{"formula": "Al₃Hf₃PdPt₂", "sg": "No. 189", "xc": "DFT (PBEsol)", "conventional cell volume (9 atoms) [Å³]": 154.0, "volume per atom [Å³]": 17.12}
{"formula": "Hg₂MgMnTe₄", "sg": "No. 115", "xc": "DFT (PBEsol)", "remark": "not the ground state", "conventional cell volume (Z = 1) [Å³]": 263.8, "volume per atom [Å³]": 32.97}
{"formula": "Ga₂GeNa₂", "sg": "No. 63", "xc": "DFT (r2SCAN)", "conventional cell volume [Å³]": 468.4, "number of formula units Z": 4, "volume per atom [Å³]": 23.42}
{"formula": "CaMnC", "sg": "P42/nnm", "xc": "DFT (r2SCAN)", "conventional cell volume (12 atoms) [Å³]": 209.6, "volume per atom [Å³]": 17.47}
{"formula": "Au₂Cd", "sg": "No. 71", "xc": "DFT (r2SCAN)", "conventional cell volume [Å³]": 109.8, "number of atoms in the cell": 6}
{"formula": "LaAlCl6", "sg": "C2", "xc": "r2SCAN+D3(BJ)", "conventional cell volume (16 atoms) [Å³]": 442.7}
{"formula": "CoPtNi4", "sg": "Pm", "xc": "DFT (PBEsol)", "conventional cell volume [Å³]": 68.00, "number of formula units Z": 1, "volume per atom [Å³]": 11.33}
{"formula": "CdMgSSe", "sg": "No. 156", "xc": "PBE+D3(BJ)", "conventional cell volume [Å³]": 103.2, "number of formula units Z": 1}
{"formula": "NaSbSr", "sg": "No. 194", "xc": "DFT (r2SCAN)", "conventional cell volume (Z = 2) [Å³]": 187.9}
{"formula": "Ga₂Pt₂Sr", "sg": "No. 139", "xc": "DFT (r2SCAN)", "conventional cell volume (Z = 2) [Å³]": 200.7}
{"formula": "BrCa₂N", "sg": "No. 166", "xc": "DFT (PBEsol)", "conventional cell volume (hexagonal axes) [Å³]": 238.5, "number of formula units Z": 3}
{"formula": "InN₄Sc₃", "sg": "No. 166", "xc": "PET-MAD-S 1.6 (machine-learned potential)", "conventional cell volume (hexagonal axes) [Å³]": 277.9, "number of formula units Z": 3}